HSE12s run on ZrTaCoSi2 (I-4m2) (remark: another spin order may be lower) finished: total magnetic moment per formula unit = 2.24 μB
r2SCAN meta-GGA run on NaBa2LaTi4O12 (I4/mmm) finished: total magnetic moment per formula unit = 0.00 μB
DFT (PBEsol) run on AgCo7 (P4/mmm) (remark: doubtful: two programs disagree under PBEsol; another spin order may be lower) finished: total magnetic moment per formula unit = 11.36 μB
r2SCAN meta-GGA run on B19 TiPd (Pmma) (remark: the magnetic order is undecided) finished: total magnetic moment per formula unit = 0.00 μB
r2SCAN+U+rVV10 run on Cu2VO3(PO4) (Cm) finished: total magnetic moment per formula unit = 0.00 μB
r2SCAN meta-GGA run on Li2Hf(CN2)3 (R-3c) finished: total magnetic moment per formula unit = 0.00 μB
r2SCAN meta-GGA run on IrTa3S6 (P6322) finished: total magnetic moment per formula unit = 0.00 μB
r2SCAN meta-GGA run on BaCuGe (Pnma) finished: total magnetic moment per formula unit = 0.00 μB
M08-SO run on H4CoO2Br2 (C2/m) (remark: other calculations of this phase find no net moment) finished: total magnetic moment per formula unit = 3.00 μB
r2SCAN+U run on Sr3Fe2VO9 (P-3m1) finished: total magnetic moment per formula unit = 0.00 μB
HSE06 hybrid DFT run on C12H36Cl12O6S6Tc3 (P-1) (remark: another spin order may be lower) finished: total magnetic moment per formula unit = 9.0 μB
r2SCAN meta-GGA run on TmCuAs2 (P4/nmm) (remark: 4f moments left out) finished: total magnetic moment per formula unit = 0.00 μB